According to r2SCAN shifted to the HSE06 gap, Na4AlSbO6 in C2 has a refractive index at long wavelengths of 1.71, an electronic permittivity of 2.93, a refractive index at 589 nm of 1.73, a birefringence at long wavelengths of 0.042, a birefringence at 589 nm of 0.045 and a Abbe number of 45.
According to r2SCAN shifted to the HSE06 gap, Mg2AsPO7 in Cm has a refractive index at long wavelengths of 1.65, an electronic permittivity of 2.74, a refractive index at 589 nm of 1.67, a birefringence at long wavelengths of 0.005, a birefringence at 589 nm of 0.005 and a Abbe number of 71.
According to r2SCAN+U shifted to the HSE06 gap, RaY2NiO5 in Immm has a refractive index at long wavelengths of 2.03, an electronic permittivity of 4.11, a refractive index at 589 nm of 2.07, a birefringence at long wavelengths of 0.037, a birefringence at 589 nm of 0.041 and a Abbe number of 37.
According to r2SCAN+rVV10 shifted to the HSE06 gap, C$_9$H$_{13}$N$_3$O$_5$ in P2$_1$, no. 4 has a refractive index at long wavelengths of 1.65, an electronic permittivity of 2.72, a refractive index at 589 nm of 1.67, a birefringence at long wavelengths of 0.111, a birefringence at 589 nm of 0.117 and a Abbe number of 54.
At the r2SCAN+rVV10 shifted to the HSE06 gap level, Y2OBr3 in C2/m shows a refractive index at long wavelengths of 2.32, an electronic permittivity of 5.38, a refractive index at 589 nm of 2.17, a birefringence at long wavelengths of 0.173, a birefringence at 589 nm of 1.383 and an onset of direct absorption at 1 per μm of 1.55 eV.
According to r2SCAN+rVV10 shifted to the HSE06 gap, C$_{19}$H$_{12}$ClF$_3$O$_3$ in P-1, no. 2 has a refractive index at long wavelengths of 1.83, an electronic permittivity of 3.35, a refractive index at 589 nm of 1.95, a birefringence at long wavelengths of 0.597, a birefringence at 589 nm of 0.778 and a Abbe number of 6.4.
According to r2SCAN shifted to the HSE06 gap, RbY(SeO3)2 in Pnma has a refractive index at long wavelengths of 1.74, an electronic permittivity of 3.03, a refractive index at 589 nm of 1.77, a birefringence at long wavelengths of 0.102, a birefringence at 589 nm of 0.110 and a Abbe number of 41.
According to r2SCAN+U shifted to the HSE06 gap, Li4Co3OF11 in P1 has a refractive index at long wavelengths of 1.68, an electronic permittivity of 2.83, a refractive index at 589 nm of 1.74, a birefringence at long wavelengths of 0.119, a birefringence at 589 nm of 0.153 and a Abbe number of 14.
At the r2SCAN+rVV10 shifted to the HSE06 gap level, S$_4$SiSn$_2$ in Cm, no. 8 shows a refractive index at long wavelengths of 2.89, an electronic permittivity of 8.35, a refractive index at 589 nm of 3.31, a birefringence at long wavelengths of 0.169, a birefringence at 589 nm of 0.421 and an onset of direct absorption at 1 per μm of 2.41 eV.
At the r2SCAN+rVV10 shifted to the HSE06 gap level, C$_{13}$H$_{15}$F$_3$N$_2$OS in P2$_1$, no. 4 shows a refractive index at long wavelengths of 1.62, an electronic permittivity of 2.64, a refractive index at 589 nm of 1.65, a birefringence at long wavelengths of 0.114, a birefringence at 589 nm of 0.123 and a Abbe number of 37.
At the r2SCAN+rVV10 shifted to the HSE06 gap level, C$_{20}$H$_{22}$F$_4$I$_2$N$_4$O$_2$ in P-1, no. 2 shows a refractive index at long wavelengths of 1.77, an electronic permittivity of 3.13, a refractive index at 589 nm of 1.81, a birefringence at long wavelengths of 0.314, a birefringence at 589 nm of 0.355 and a Abbe number of 24.
According to r2SCAN shifted to the HSE06 gap, NdZnB5O10 in P21/c has a refractive index at long wavelengths of 1.74, an electronic permittivity of 3.04, a refractive index at 589 nm of 1.76, a birefringence at long wavelengths of 0.034, a birefringence at 589 nm of 0.035 and a Abbe number of 75.